First-principles data

crystal & space group & functional & result & experimental value \\
\hline
LaMgH5 & Cmcm & r2SCAN & hull distance 19 meV/atom; E_coh 2.96 eV/atom; density 4.04 g/cm^3 & - \\
Sr2TaWO6 & Fm-3m, #225 & r2SCAN+U & hull distance 74 meV/atom; density 7.95 g/cm^3 & - \\
Ag2BeCl4 & I-42m, #121 & r2SCAN+rVV10 & hull distance 37 meV/atom; E_coh 3.29 eV/atom; density 4.17 g/cm^3 & - \\
FrCuZrSe3 & Cmcm & r2SCAN+rVV10 & hull distance 0.0 meV/atom; density 6.29 g/cm^3; energy of formation including the spin-orbit interaction -1.322 eV/atom & - \\
PbPtO2 & Imma, #74 & r2SCAN & hull distance 10 meV/atom; E_coh 4.45 eV/atom; density 11.69 g/cm^3; energy of formation including the spin-orbit interaction -0.843 eV/atom & - \\
K2PuNb3O12 & R-3m & r2SCAN & hull distance 82 meV/atom; E_coh 5.87 eV/atom; density 4.50 g/cm^3; energy of formation including the spin-orbit interaction -2.667 eV/atom & - \\
NaLi2Co(CO3)(PO4) & P2_1, #4 & r2SCAN+U & hull distance 38 meV/atom; density 3.04 g/cm^3 & - \\
La3PoI7 & P3m1, #156 & r2SCAN+rVV10 & hull distance 91 meV/atom; E_coh 3.95 eV/atom; density 4.93 g/cm^3; energy of formation including the spin-orbit interaction -1.621 eV/atom & - \\
Ba2S3 & Cm, #8 & r2SCAN+rVV10 & hull distance 86 meV/atom; E_coh 4.65 eV/atom; density 3.99 g/cm^3 & Ba2S3 (I41md): density = 4.13 g/cm³ (single crystal, X-ray density, X-ray diffraction) \\
CsTiPSe5 & P-1 & r2SCAN+rVV10 & hull distance 0.0 meV/atom; E_coh 3.76 eV/atom; density 4.32 g/cm^3 & - \\
monoclinic BiScO3 & - & r2SCAN & hull distance 25 meV/atom; E_coh 5.51 eV/atom; density 7.28 g/cm^3; energy of formation including the spin-orbit interaction -2.459 eV/atom & - \\
TlCu(SeO4)2 & R-3 & r2SCAN & hull distance 50 meV/atom; E_coh 3.50 eV/atom; density 5.21 g/cm^3; energy of formation including the spin-orbit interaction -0.666 eV/atom & - \\
RbPuGeTe3 & P2_1/m, #11 & r2SCAN+rVV10 & hull distance 38 meV/atom; E_coh 3.64 eV/atom; density 5.81 g/cm^3; energy of formation including the spin-orbit interaction -0.936 eV/atom & - \\
C8H4Br2O2 & C2/c & r2SCAN+rVV10 & hull distance 384 meV/atom; E_coh 5.03 eV/atom; density 2.39 g/cm^3 & - \\
NaHfO(AsO4) & C2/c, #15 & r2SCAN & hull distance 0.0 meV/atom; E_coh 5.54 eV/atom; density 5.53 g/cm^3; energy of formation including the spin-orbit interaction -2.472 eV/atom & - \\
Ag2MgF4 & I4/mmm & r2SCAN & hull distance 37 meV/atom; E_coh 3.84 eV/atom; density 5.70 g/cm^3 & - \\
TlTiSbO6 & P312, #149 & r2SCAN & hull distance 31 meV/atom; E_coh 4.84 eV/atom; density 7.07 g/cm^3; energy of formation including the spin-orbit interaction -1.891 eV/atom & - \\
C12H11BrN2O & P-1, #2 & r2SCAN+rVV10 & hull distance 306 meV/atom; E_coh 4.92 eV/atom; density 1.70 g/cm^3 & - \\
Rb2AuBrF8 & Immm & r2SCAN & hull distance 2 meV/atom; E_coh 2.95 eV/atom; density 4.84 g/cm^3; energy of formation including the spin-orbit interaction -1.854 eV/atom & - \\
UAu2Si2 & I4/mmm, #139 & r2SCAN & hull distance 0.0 meV/atom; E_coh 4.72 eV/atom; density 12.21 g/cm^3; energy of formation including the spin-orbit interaction -0.397 eV/atom & - \\
SrTi11O20 & P-1 & r2SCAN+U & hull distance 4 meV/atom; density 4.34 g/cm^3 & - \\
SrZnCo(PO4)2 & P-1 & r2SCAN+U & hull distance 10 meV/atom; density 4.32 g/cm^3 & - \\
CoHf6Br15 & Im-3m, #229 & r2SCAN+rVV10 & hull distance 0.0 meV/atom; E_coh 4.55 eV/atom; density 6.52 g/cm^3; energy of formation including the spin-orbit interaction -1.481 eV/atom & - \\
PbGa2S4 & Fddd & r2SCAN & hull distance 0.0 meV/atom; E_coh 3.72 eV/atom; density 4.81 g/cm^3; energy of formation including the spin-orbit interaction -0.776 eV/atom & density = 4.94 g/cm³ (orthorhombic, X-ray density, X-ray diffraction) \\